When MgAg$_{2}$SiTe$_{4}$ (No. 82) is calculated with r²SCAN, the lowest Γ-point phonon frequency excluding acoustic modes (imaginary reported as negative) is 26.71 1/cm, the average high-frequency dielectric constant is 7.918 and the zero-frequency electronic refractive index (directional average) is 2.814.
When Cs$_{3}$RbAu$_{2}$P$_{2}$ (No. 6) (+3% isotropic strain within the (001) plane) is calculated with PBEsol, the lowest Γ-point phonon frequency excluding acoustic modes (imaginary reported as negative) is 20.18 1/cm.
We ran r2SCAN+rVV10 on HfNb$_{6}$Cl$_{18}$ (No. 148) and found that its average electron effective mass is 16.00 m₀.
We ran a dielectric-dependent hybrid with spin–orbit coupling on the Sr$_{0.5}$Pb$_{0.5}$TiO$_{3}$/PbHf$_{0.25}$Ti$_{0.75}$O$_{3}$ heterojunction grown on SrTiO$_{3}$(001) (remark: this method failed a lab check: barrier for electrons) and found that its conduction band offset ΔE$_{c}$ (positive if lower in Sr$_{0.5}$Pb$_{0.5}$TiO$_{3}$) is -0.099 eV.
When ordered Sr$_{0.5}$Ca$_{1.5}$Pd (No. 12) is calculated with r2SCAN+rVV10, the density of states at the Fermi level is 0.48 per eV per atom.
We ran r²SCAN on La$_{2}$Pd$_{4}$Ga$_{3}$Sb (No. 115) and found that its La 5d PDOS at E$_{F}$ (states/eV/La atom) is 0.89, its La 4f PDOS at E$_{F}$ (states/eV/La atom) is 0.085, its Pd 4d PDOS at E$_{F}$ (states/eV/Pd atom) is 0.25, its Ga 4s PDOS at E$_{F}$ (states/eV/Ga atom) is 0.071, its Ga 4p PDOS at E$_{F}$ (states/eV/Ga atom) is 0.68 and its Sb 5s PDOS at E$_{F}$ (states/eV/Sb atom) is 0.048.
We ran r2SCAN+rVV10 on PbEuI$_{4}$ (No. 12) and found that its Eu local moment is 6.93 μB.
When Ba$_{3}$Nb$_{2}$O$_{7}$ (No. 65) is calculated with r2SCAN+rVV10, the CIE L* is 34, the a* value is 43, the b* is 6 and the chroma in the CIE L*a*b* colour space is 43.
We ran r²SCAN on NiAu$_{3}$Sn$_{6}$ (No. 14) and found that its Ni 3d PDOS at E$_{F}$ (states/eV/Ni atom) is 0.43, its Au 5d PDOS at E$_{F}$ (states/eV/Au atom) is 0.091, its Sn 5s PDOS at E$_{F}$ (states/eV/Sn atom) is 0.083 and its Sn 5p PDOS at E$_{F}$ (states/eV/Sn atom) is 0.39.
We ran r²SCAN on AgWAsO$_{6}$ (No. 163) and found that its valence-band separation E$_{v1}$ − E$_{v2}$ is 0.11 eV.
We ran HSE06 on In2SiS (R-3m) (remark: without LO-TO splitting) and found that its highest Γ-point phonon frequency is 253 1/cm.
We ran EAM (force field) on Fe$_{4}$Pt$_{3}$Ni (No. 12) and found that its bulk elastic modulus is 185 GPa.
We ran HSE06 on WAlO$_{4}$ (No. 65) (under biaxial strain of +3.6% in the (010) plane, other dimensions fixed) and found that its computed band-gap energy is 0.00 eV.
When CrRuGa (I4mm) is calculated with r²SCAN, the Bader partial charge averaged over Cr sites is 0.71 e, the Bader partial charge averaged over Ru sites is -0.81 e and the Bader partial charge averaged over Ga sites is 0.09 e.
We ran PBEsol on MnNbZn$_{6}$ (No. 123) and found that its formation energy is -0.09 eV atom⁻¹.
We ran r²SCAN on La2NiGa (Amm2) and found that its atomic volume is 25.1 Å³ per atom.
We ran r2SCAN+rVV10 on CrGeOS (No. 160) and found that its mass density is 4.76 g/cm^3.
We ran r2SCAN+rVV10 on C$_{6}$H$_{6}$LaNO$_{8}$S (No. 2) and found that its La 4f orbital occupancy per atom is 0.2, its occupied La 4f band center relative to the valence band maximum is -2.60 eV, its C 2p orbital occupancy per atom is 2.7, its occupied C 2p band center relative to the valence band maximum is -5.09 eV, its O 2p orbital occupancy per atom is 4.8 and its occupied O 2p band center relative to the valence band maximum is -3.07 eV.
When the (100) face of ordered Hf$_{0.8}$Zr$_{0.2}$N (No. 87) (a half layer of ZrN termination above HfN) is calculated with r²SCAN, the electron work function is 2.44 eV.
When TiH2Cl3 (P63/mmc) is calculated with r2SCAN+U+rVV10 shifted to the HSE06 gap, the static index of refraction (electronic only) is 1.82, the electronic contribution to the dielectric constant is 3.31, the index of refraction at 589 nm is 1.88, the birefringence in the long-wavelength limit is 0.187, the refractive-index anisotropy at 589 nm is 0.224 and the E$_{onset}$ (direct absorption, α = 1/μm) is 4.00 eV.
We ran r2SCAN+U on the (11-1) face of Cu$_{2}$NiSiO$_{5}$ (No. 12) (Cu termination above Cu and O, from the bulk band edges) and found that its surface ionization potential is 5.55 eV.
When PdTe (Cmcm) is calculated with r²SCAN, the electronic DOS in a window of about ±0.2 eV centered on the Fermi energy is 0.413 states/eV per atom, the average Fermi velocity is 5.772 10⁵ m/s, the direction-averaged ω$_{p}$ is 4.557 eV and the directionally averaged resistivity–mean free path product is 17.17 10⁻¹⁶ Ω m².
We ran r2SCAN+rVV10 on LaRh(010) on top of Sc$_{3}$InN(100) and found that its ideal work of separation is 2.01 J/m^2, its d$_{min}$ (film–substrate) is 2.67 Å and its work function difference (LaRh minus Sc$_{3}$InN) is -0.58 eV.
We ran r²SCAN on Ag3(O2)F2 (C2/m) and found that its density of states at the Fermi level is 0.19 per eV per atom.